Calculated properties

Calculations on a NiSi3P4(110) slab [I-42m] (outermost layer Si2P2, subsurface NiSiP2, from the bulk band edges) with HSE06 yield a CBM depth below vacuum of 4.21 eV.
Calculations on a melilite-type CoCa2Si2O7(110) slab (outermost layer SiO, subsurface 2 O, from the bulk band edges) with HSE06 yield a CBM depth below vacuum of 1.29 eV.
In experiments on Te (P3121), the surface electron affinity is 4.6 eV. Calculations on a Te(02-21) slab [R-3] (outermost layer Te, subsurface Te, from the bulk band edges) with HSE06 yield a CBM depth below vacuum of 4.30 eV.
With r²SCAN, we obtain for an ordered In0.5Al0.5P0.5Sb0.5(010) slab [Cc] (film 4.2 angstroms in thickness) a CBM depth below vacuum of 3.59 eV.
Calculations on a BiAg3Y2S6(100) slab [C2/m] (outermost layer YAgS2, subsurface YAgS2, from the bulk band edges) with HSE06 yield a CBM depth below vacuum of 3.21 eV.
Calculations on an Au2Cs3Br11(010) slab [P21/c] (outermost layer Br, subsurface a half-occupied layer of Br, Br, Cs, Br, Br, Au, a half-occupied layer of Br and Cs, from the bulk band edges) with r2SCAN+rVV10 yield a CBM depth below vacuum of 6.16 eV.
Calculations on an AlMg2NaSe4(100) slab [I-42m] (film 12.6 angstroms in thickness) with SOGGA yield a CBM depth below vacuum of 3.97 eV.
Calculations on an orthorhombic ZnSb(100) slab [Pbca] (outermost layer Sb, subsurface Zn, from the bulk band edges) with r²SCAN yield a CBM depth below vacuum of 4.25 eV.
With HSE06, we obtain for a CdSb2(010) slab [Pna21] (outermost layer Sb, subsurface Cd, from the bulk band edges) a CBM depth below vacuum of 4.12 eV.
Calculations on a HgK2Cl4(010) slab [C2/m] (film 6.2 angstroms in thickness) with r²SCAN yield a CBM depth below vacuum of 3.31 eV.
Calculations on a MgSr2Ge2O7 melilite(101) slab (outermost layer O (out of GeO), subsurface Sr, O, O, Ge (out of GeO) and O, from the bulk band edges) with HSE06 yield a CBM depth below vacuum of 1.85 eV.
Calculations on a TiNiBi2O6(11-20) slab [R3] (outermost layer a half-occupied layer of O, subsurface O, from the bulk band edges) with HSE06 yield a CBM depth below vacuum of 2.62 eV.
With r²SCAN, we obtain for a rock salt LaN(100) slab (outermost layer LaN, subsurface LaN, from the bulk band edges) a CBM depth below vacuum of 2.51 eV.
Calculations on the (001) surface of AgInAl4Se8 [C2] (ending in AlSe over Se, from the bulk band edges) with HSE06 yield a CBM depth below vacuum of 4.25 eV.
With HSE06, we obtain for a scheelite-type VScO4(001) slab (outermost layer 2 O, subsurface ScV, from the bulk band edges) a CBM depth below vacuum of 4.82 eV.
With HSE06, we obtain for an ordered Sn0.4Ge0.2Si0.4(100) slab [C2/m] (slab thickness 10.4 Å, H-passivated) a CBM depth below vacuum of 3.72 eV.